Computed values

Ag24OsP7Te32 [P1] by r²SCAN+rVV10 → net moment 0.00 μB/atom
BaMo<sub>2</sub>(P<sub>2</sub>O<sub>7</sub>)<sub>2</sub> [C2/c] by r²SCAN+U → net moment 0.14 μB/atom
CsTl2PuCl6 [P21/c] by r²SCAN+U → net moment 0.50 μB/atom
pyrochlore gadolinium stannate by GGA-PBEsol → net moment 1.27 μB/atom
A15 Nb3Pb [Pm-3n] by r²SCAN0 → net moment 0.18 μB/atom
HfTaAl<sub>6</sub> [I4mm] by r²SCAN → net moment 0.00 μB/atom
Ra<sub>2</sub>ReF<sub>8</sub> [C2/m] by r²SCAN → net moment 0.27 μB/atom
Lu<sub>3</sub>CuO<sub>5</sub> [P-3c1] by r²SCAN → net moment 0.00 μB/atom
SF<sub>2</sub> (sulfur(II) fluoride) [P4<sub>2</sub>/mnm] by r²SCAN → net moment 0.00 μB/atom
MnInGaAlO6 [P3m1] by r²SCAN → net moment 0.00 μB/atom
IrRh2Fe3Pd2 [Fmmm] by GGA-PBEsol → net moment 1.29 μB/atom
HfCoPdIn [P4/nmm] by r²SCAN (remark: doubtful) → net moment 0.36 μB/atom
Na2Ca3(BN2)2(CN2) [P42/nnm] by r²SCAN0 → net moment 0.00 μB/atom
C12H14CoN4O5Se2 [P-1] by r²SCAN+rVV10 → net moment 0.00 μB/atom
La<sub>8</sub>TiIr<sub>24</sub>Al<sub>15</sub> [Cmm2] by r²SCAN → net moment 0.00 μB/atom
AgMg<sub>2</sub>GaSe<sub>4</sub> [Pmn2<sub>1</sub>] by HSE06+D3 → net moment 0.00 μB/atom
BaNi<sub>2</sub> [P2<sub>1</sub>/m] by r²SCAN+rVV10 → net moment 0.38 μB/atom
GdCuSn [P6<sub>3</sub>mc] by r²SCAN → net moment 0.00 μB/atom
V2Cr4Ga3C3 [C2/c] by r²SCAN → net moment 0.00 μB/atom
Li3UTe4 [P2/c, monoclinic] by r²SCAN+rVV10 → net moment 0.00 μB/atom
Ba<sub>4</sub>Y<sub>3</sub>AgAl<sub>4</sub>O<sub>15</sub> [P3m1] by r²SCAN → net moment 0.00 μB/atom
TbZrO<sub>3</sub>Cl [C2/m] by r²SCAN (remark: 4f moments left out) → net moment 0.00 μB/atom
Ra<sub>2</sub>MnPuO<sub>6</sub> [Fmmm] by r²SCAN+U → net moment 0.00 μB/atom
CoI<sub>2</sub>O<sub>9</sub> [P-3c1] by r²SCAN+U → net moment 0.00 μB/atom
BaLaC<sub>4</sub> [I4<sub>1</sub>/amd] by r²SCAN → net moment 0.00 μB/atom
MnO (manganous oxide) [Cmc2<sub>1</sub>] by vdW-DF-cx → net moment 0.00 μB/atom
ThPaV<sub>2</sub>O<sub>8</sub> [I-4] by r²SCAN+U → net moment 0.25 μB/atom
Ge3C3Sb2 [P-3m1] by r²SCAN+rVV10 → net moment 0.00 μB/atom
SrRh2O6 [P-31m], (11-20) surface, 10.4 Å film by HSE06 → net moment 0.22 μB/atom
NpPu<sub>4</sub>O<sub>10</sub> [I4/m] by r²SCAN → net moment 1.27 μB/atom
La<sub>2</sub>MnCo<sub>3</sub>P<sub>4</sub> [P-4m2], lattice fixed to that of La<sub>2</sub>MnIr<sub>3</sub>P<sub>4</sub> by GGA-PBEsol → net moment 0.29 μB/atom
ordered Mg<sub>0.5</sub>Cd<sub>0.5</sub>S [I-42d] by HSE06 → net moment 0.00 μB/atom